Calculated properties

| Formula | Symmetry | Functional | Mean spin polarisation of a current that phonons alone scatter [%] | Largest spin polarisation along any direction of a current that phonons alone scatter [%] | Size of the mean spin polarisation of a current that phonons alone scatter [%] | Phonon-limited resistivity at 300 K along the best direction [μΩ cm] |
|---|---|---|---|---|---|---|
| monoclinic Co3Pt8 | C2/m | PBEsol | 52 | 61 | 52 | 11.80 |